Calculations on tetragonal Ag1 Ca3 Mg2 (P4/mmm, No. 123) with PBEsol yield a volume of the conventional unit cell (6 atoms) of 168.2 Å³. Calculations on tetragonal In1 Ru1 Zr2 (P4/mmm, No. 123) with PET-OMAD-S (machine-learned potential) yield a volume of the conventional unit cell of 77.55 Å³, a number of formula units Z of 1 and a volume per atom of 19.39 Å³. With BEEF-vdW, we obtain for Lu2ScInN (P4/mmm) a volume of the conventional unit cell (5 atoms) of 99.34 Å³. With r2SCAN+U, we obtain for tetragonal F2 Mn1 (P4₂/nmc, No. 137) a volume of the conventional unit cell of 70.26 Å³ and a number of formula units Z of 2. With r2SCAN, we obtain for tetragonal Ni2 O4 Zn1 (I4₁/amd, No. 141) a volume of the conventional unit cell (28 atoms) of 275.0 Å³. Calculations on triclinic Pd3 Se6 Te2 Zr1 (P1, No. 1) with r2SCAN yield a volume of the conventional unit cell (Z = 1) of 284.3 Å³. With HSEsol, we obtain for Mn2O3 (Pbca) a volume of the conventional unit cell of 811.2 Å³, a number of formula units Z of 16 and a volume per atom of 10.14 Å³. Calculations on verbeekite (PdSe₂) with optPBE-vdW yield a volume of the conventional unit cell of 257.3 Å³, a number of formula units Z of 4 and a volume per atom of 21.44 Å³. Calculations on orthorhombic As5 Ta3 (Cmcm, No. 63) with optB88-vdW (remark: doubtful: this method may have relaxed the cell to another structure than the given one) yield a volume of the conventional unit cell (Z = 4) of 688.5 Å³. Calculations on rhombohedral S2 Se2 Sn7 Te3 (R-3m, No. 166) with PBEsol yield a volume of the conventional unit cell (hexagonal axes, Z = 3) of 1149 Å³ and a volume per atom of 27.36 Å³. Calculations on hexagonal Ga1 Hf2 N1 (P6₃/mmc, No. 194) with PBEsol yield a volume of the conventional unit cell of 121.0 Å³, a number of formula units Z of 2 and a volume per atom of 15.13 Å³. With r2SCAN, we obtain for Cs2K2TeO5 (P42/mnm) a volume of the conventional unit cell (Z = 4) of 810.8 Å³. With PBEsol, we obtain for hexagonal Hf1 N3 Nb1 Zr1 (P6₃mc, No. 186) a volume of the conventional unit cell (12 atoms) of 134.2 Å³ and a volume per atom of 11.18 Å³. With PET-MAD-S 1.6 (machine-learned potential), we obtain for Hg2AsI (R3m) a volume of the conventional unit cell (hexagonal axes, 12 atoms) of 411.5 Å³. Calculations on K2NiF4-type Ba₂SnO₄ with r2SCAN yield a volume of the conventional unit cell (14 atoms) of 230.3 Å³. Calculations on orthorhombic Sn (Cmce, No. 64) with r2SCAN yield a volume of the conventional unit cell (16 atoms) of 600.5 Å³ and a volume per atom of 37.53 Å³. With PBEsol, we obtain for orthorhombic In1 Sn4 Sr1 (Cmmm, No. 65) a volume of the conventional unit cell (Z = 2) of 331.7 Å³. Calculations on monoclinic Mg1 Pd1 S12 Ti6 (C2/m, No. 12) with r2SCAN yield a volume of the conventional unit cell (Z = 2) of 740.4 Å³. Calculations on tetragonal Al5 Cd1 Pt1 (P4/mmm, No. 123) with r2SCAN-L yield a volume of the conventional unit cell of 123.5 Å³ and a number of atoms in the cell of 7. Calculations on orthorhombic Fe4 Ni5 (Immm, No. 71) with MACE-MPA-0 (machine-learned potential) yield a volume of the conventional unit cell (Z = 2) of 206.5 Å³. Calculations on Ti4ZnN2 (P63/mmc) with r2SCAN yield a volume of the conventional unit cell of 179.1 Å³, a number of atoms in the cell of 14 and a volume per atom of 12.79 Å³. With r2SCAN, we obtain for orthorhombic Pb3 Si2 Sn3 (Pmm2, No. 25) a volume of the conventional unit cell (8 atoms) of 267.2 Å³. With r2SCAN, we obtain for Li4ZrTiO6 (C2) a volume of the conventional unit cell of 229.7 Å³ and a number of formula units Z of 2. With SevenNet-l3i5 (machine-learned potential), we obtain for rhombohedral C1 N1 Zr3 (R-3, No. 148) a volume of the conventional unit cell (hexagonal axes) of 460.9 Å³, a number of formula units Z of 6 and a volume per atom of 15.36 Å³.